Simulation summary

Calculations on the (100) surface of Ni₅Ge (nickel germanide) (Cmmm, #65) (thickness t = 3.5 Å) with PBEsol+DMFT yield a Sommerfeld coefficient γ of 75.24 mJ/(mol K²).